| formula | symmetry | system | theory | remark | CBM depth below vacuum [eV] |
|---|---|---|---|---|---|
| Ba4SbI5(100) surface | C2/m, No. 12 | 10.1 Å thin film | HSE06 | - | 2.33 |
| LiScSi2O6 pyroxene(110) surface | C2/c, No. 15 | O-terminated, with Sc beneath, from the bulk band edges | HSE06 | - | 1.63 |
| Pb2NbO2(SeO3)2Cl(001) surface | P21, No. 4 | Cl-terminated, with Pb and O beneath, from the bulk band edges | r2SCAN | - | 4.37 |
| BWO(010) surface | C2/m, No. 12 | Bi2WO6-terminated, with Bi2WO6 beneath, from the bulk band edges | HSE06 | - | 3.94 |
| CdZnTeSe | Cc | (010) surface, ending in CdTe over ZnSe, from the bulk band edges | r2SCAN+rVV10 | - | 4.30 |
| HgCd4S5(01-120) surface | R3m, No. 160 | HgCd4S5-terminated, with HgCd4S5 beneath, from the bulk band edges | r2SCAN+rVV10 | - | 5.14 |
| Ba4Nb2O9(10-14) surface | P63/m, No. 176 | terminated by 3 O, with NbO2 beneath, from the bulk band edges | HSE06 | - | 0.72 |
| BaLa2ZnS5 | I4/mcm | (102) surface, ending in La over S, from the bulk band edges | r2SCAN | - | 3.23 |
| CuInTeS(11-1) surface | Cc, No. 9 | Te-terminated, with In beneath, from the bulk band edges | HSE06 | - | 4.30 |
| K3BP2(11-1) surface | C2/c, No. 15 | K-terminated, with P beneath, from the bulk band edges | r2SCAN+rVV10 | - | 1.17 |
| MnSn4Te5(110) surface | I4, No. 79 | 6.9 Å thin film | r2SCAN | not the ground state | 3.52 |
| MoSb2O6(001) surface | P-1, No. 2 | terminated by 4 O, with 4 Sb beneath, from the bulk band edges | HSE06 | - | 5.24 |
| CuC4ONH7Cl(010) surface | C2/m, No. 12 | terminated by 2 H, with Cl beneath, from the bulk band edges | r2SCAN+rVV10 | - | 2.66 |
| GaAlSeS | - | sheet, two layers, turned 180°, Se over S | r2SCAN+D3(BJ) | doubtful | 3.32 |
| GeAs2Se4(10-14) surface | R-3m, No. 166 | Se-terminated, with As beneath, from the bulk band edges | r2SCAN+rVV10 | - | 4.37 |
| antiperovskite Ca3BiN(210) surface | - | terminated by a half layer of CaBi, with Ca2N beneath, from the bulk band edges | HSE06 | - | 2.22 |